| Crystal | Symmetry | Theory | Result |
|---|---|---|---|
| Pb3Sn3Si2 | P3m1 | optB88-vdW | cell volume V 275.9 Å³; number of formula units Z 1 |
| Ti3HfN4 | Pm-3m | r²SCAN | volume of the conventional unit cell (8 atoms) 81.02 Å³; volume per atom 10.13 Å³ |
| CrErF6 | Fm-3m | r2SCAN+U | cell volume 529.9 Å³; number of formula units Z 4 |
| Cu3Ag | P4/mmm | PBEsol | volume of the conventional unit cell (8 atoms) 101.6 Å³; volume per atom 12.70 Å³ |
| SnLi8O6 | R-3 | SevenNet-l3i5+D3(BJ) (machine-learned potential) | unit-cell volume (hexagonal axes, 45 atoms) 390.3 Å³ |
| Ga3InPAs2Sb | P1 | PBEsol | conventional cell volume 197.3 Å³; number of formula units Z 1 |
| Ru4C | P2/m | r²SCAN | unit cell volume 1003 Å³; number of atoms in the cell 80; volume per atom 12.54 Å³ |
| AlN | P42/mnm | PBEsol | volume of the conventional unit cell (8 atoms) 87.14 Å³ |